Simulation summary

orthorhombic Pt2Ta (Immm, orthorhombic) / rSCAN / D(E) averaged from about 0.2 eV below to about 0.2 eV above EF: 0.506 states/eV per atom / average Fermi velocity: 6.254 10⁵ m/s